Formula & Space group & Functional & Remark & Result \\
\hline
CuV4S8 & F-43m & DFT-PBEsol & - & net moment per formula unit 0.00 μB \\
Dy$_3$S$_4$ & I-43d & DFT-r2SCAN & 4f moments left out & total spin moment 0.00 μB/formula unit \\
NaFeTcCl6 & C2 & r2SCAN+U & the magnetic order is undecided & magnetic moment per formula unit 2.00 μB \\
V6Mn5Ni & Immm & DFT-r2SCAN & - & total spin moment per formula unit 0.97 μB \\
CsCl-type FeAl & - & r2SCAN+SOC & other calculations of this phase find no net moment & magnetic moment per formula unit 0.79 μB \\
Co2B & I4/mcm & rVV10 & - & total spin moment per formula unit 1.99 μB \\
(SF$_3$)(BF$_4$) & P2$_1$/m & HSE06+D3 & - & magnetic moment per formula unit 0.00 μB \\
CsMgGaTe$_3$ & Cmcm & HSE06+D3 & - & total magnetic moment per formula unit 0.00 μB \\
Ag$_{16}$RhSn$_7$Se$_{16}$S$_8$ & Pm & r2SCAN+rVV10 & - & total magnetic moment 0.00 μB/formula unit \\
MgPtAs & F-43m & DFT-r2SCAN & - & total magnetization per formula unit 0.00 Bohr magnetons \\
FeRhGe & F-43m & DFT-r2SCAN & - & magnetic moment 3.0 μB/formula unit \\
Mn$_3$Ge$_5$ & P-4n2 & DFT-r2SCAN & - & net magnetic moment 0.04 μB per formula unit \\
Li4FeNbO6 & C2 & r2SCAN+U & - & total spin moment 0.00 μB/formula unit \\
Ag$_2$CrGaF$_8$ & Cmmm & DFT (LDA) & - & magnetic moment per formula unit 3.0 μB \\
TiMn$_7$Ni$_8$Sb$_8$ & F-43m & DFT-r2SCAN & - & magnetic moment 29.12 μB/formula unit \\
NaCl-type ScS & - & r2SCAN+rVV10 & - & magnetic moment per formula unit 0.00 μB \\